monoclinic SnCuV2 (C2/m) by r²SCAN -> conventional cell volume 2176 Å³, number of formula units Z 36, volume per atom 15.11 Å³
GaAl3P3As (Amm2) by MACE-MPA-0 (machine-learned potential) -> conventional cell volume 341.8 Å³, number of formula units Z 2
rhombohedral GeZrO3 (R3m) by vdW-DF-cx -> conventional cell volume (hexagonal axes) 214.9 Å³, number of atoms in the cell 15
tetragonal Cd4Co3Fe (P4/mmm) by GGA-PBEsol -> cell volume (8 atoms) 118.2 Å³
tetragonal Zr3B2 (P4/mbm) by r2SCAN+SOC -> unit cell volume (10 atoms) 151.7 Å³
LaPt3Au (Imm2) by GGA-PBEsol -> unit cell volume (Z = 2) 192.0 Å³
cubic Ba3GeO (Pm-3m) by revTPSS -> volume of the unit cell (5 atoms) 153.7 Å³, volume per atom 30.73 Å³
orthorhombic NiCo4Si10 (Immm) by SevenNet-0 (machine-learned potential) -> volume of the unit cell 388.1 Å³, number of atoms in the cell 30
trigonal Be2ThGe2 (P-3m1) by r²SCAN -> cell volume V (Z = 1) 93.25 Å³, volume per atom 18.65 Å³
trigonal Cd2BaP2 (P-3m1) by r²SCAN -> unit cell volume (Z = 1) 128.8 Å³
Ti4NiGa10Ge (I4/mmm) by r²SCAN -> cell volume 478.1 Å³, number of atoms in the cell 32
Ba2PF (C2/m) by r²SCAN -> volume of the unit cell (16 atoms) 473.4 Å³
rhombohedral ZnPb3S4 (R-3m) by PET-MAD-S 1.6 (machine-learned potential) -> cell volume (hexagonal axes, Z = 3) 570.6 Å³
tetragonal ZnPt5 (P4/mmm) by GGA-PBEsol -> volume of the unit cell (6 atoms) 88.12 Å³
orthorhombic IrAgF7 (Pnma) by r²SCAN -> volume of the unit cell (Z = 4) 580.0 Å³, volume per atom 16.11 Å³
SrSn2As2 (P63mc) by r2SCAN+rVV10 -> conventional cell volume 285.2 Å³, number of atoms in the cell 10
hexagonal OsHfP (P-62m) by PET-MAD-S 1.6 (machine-learned potential) -> volume of the unit cell (Z = 3) 135.7 Å³, volume per atom 15.08 Å³
hexagonal Pt3BaGe2 (P6/mmm) by r²SCAN -> unit cell volume (Z = 1) 118.4 Å³, volume per atom 19.73 Å³
RbMn2Sb2 (I4/mmm) by r²SCAN -> unit cell volume (10 atoms) 285.7 Å³
rhombohedral YSi8O (R-3m) by r²SCAN -> cell volume V (hexagonal axes, Z = 6) 1156 Å³
rhombohedral InScN2 (R-3m) by GGA-PBE -> cell volume (hexagonal axes) 147.4 Å³, number of formula units Z 3
MgMnTe2 (R3m) by r2SCAN+rVV10 -> volume of the unit cell (hexagonal axes) 386.4 Å³, number of atoms in the cell 12
murashkoite (iron(III) phosphide) by GGA-PBEsol -> unit cell volume (Z = 4) 88.75 Å³
monoclinic elemental sulfur (C2/c) by PET-OMAD-S+D3(BJ) (machine-learned potential) (remark: doubtful: it relaxed to a cell whose proportions differ from the given one's by over 8%) -> unit cell volume (40 atoms) 873.2 Å³
trigonal Mg9ScLu2 (P-3m1) by PET-OMAD-S (machine-learned potential) -> volume of the conventional unit cell (Z = 1) 279.9 Å³
tetragonal titanium(II) hydride by r²SCAN -> cell volume (Z = 2) 42.60 Å³
rhombohedral SiSn (R-3m) by GFN1-xTB (tight binding) -> cell volume V (hexagonal axes) 327.4 Å³, number of formula units Z 6
NaCl-type lanthanum monoselenide by AM05 -> unit cell volume (8 atoms) 222.7 Å³
triclinic C12H10Cl2ZnN2O4 (P-1) by HSE06+D3(BJ) -> volume of the unit cell (31 atoms) 324.5 Å³
monoclinic V2TaSi (Cm) by r²SCAN -> volume of the conventional unit cell 339.6 Å³, number of atoms in the cell 24
hexagonal HgPb5Se4Te2 (P-6m2) by HSE -> conventional cell volume (Z = 1) 447.8 Å³
tetragonal Ga2Ta (P4/mmm) by r²SCAN -> unit cell volume 61.01 Å³, number of formula units Z 1